Computed values

At the PET-OMat, harmonic (on a structure that the potential relaxed and DFT didn't) level, monoclinic MnF3 (#12) shows a MLIP ratio of the top to the bottom of the first phonon gap (1 if gapless) of 1.06, an EZP (ML potential) of 51.1 meV atom⁻¹, a harmonic lattice entropy at 298 K from ML force field phonons of 100.4 J/(mol K) and a harmonic heat capacity at 298 K by a learned potential of 84.0 J/(mol K). When MnF3 (C2/c) is measured, the standard entropy is 97.1 J/(mol K) (298 K) and the heat capacity is 91 J/(mol K) (298 K).
At the GGA-PBEsol level, rock-salt NbC (2 GPa) shows a mean linear expansion coefficient α at 300 K of 5.409 10⁻⁶/K, an overall Grueneisen parameter (T = 300 K) of 1.908, a Cp(300 K) of 37.32 J/(mol K) and a S(298.15 K) of 34.74 J/(mol K). Experimentally, NbC (B1, Fm-3m) at ambient pressure has a heat capacity of 36.8 J/(mol K). Experimentally, NbC (Fm-3m) at ambient pressure has a linear thermal expansion coefficient of 6.6 10⁻⁶/K (298 K) and a standard entropy of 35.4 J/(mol K) (298 K).
At the r2SCAN+rVV10, harmonic level, Rh3Te4 (C2/m) (element: Te) shows a ratio of upper to lower edge energy of the lowest-energy phonon gap with the r2SCAN meta-GGA (taken as 1 if gapless) of 1, a r2SCAN-calculated energy of zero-point motion of 24.7 meV atom⁻¹, a vibrational entropy S_vib at 298 K (r2SCAN) of 268.1 J/(mol K), a centroid of the Te-projected phonon DOS calculated with r2SCAN of 129 cm^-1, a mean force constant of Te (r2SCAN) of 141 N/m and a r2SCAN rms vibrational amplitude of Te per Cartesian direction at 0 K of 0.0348 Å.
According to a learned potential, quasi-harmonic to first order, at constant pressure, on a structure that the potential relaxed and DFT didn't, Mg2Ir4PdSiB2 (P4/mbm) has a molar heat capacity Cp at 300 K using a machine-learning force field of 219 J/(mol K).